DFT results

Compound	Functional	Remark	Result
a-Hf0.5Ti0.33W0.17O2.17	r2SCAN+rVV10	a learned potential made the glass	average Born effective charge of Hf 5.22 e; average Born effective charge of O -2.40 e; average Born effective charge of Ti 4.91 e; average Born effective charge of W 5.73 e
a-Ga0.39In0.39Zn0.22O1.39	r2SCAN+rVV10	a learned potential made the glass	average Born effective charge of Ga 2.89 e; average Born effective charge of In 3.23 e; average Born effective charge of O -2.06 e; average Born effective charge of Zn 2.16 e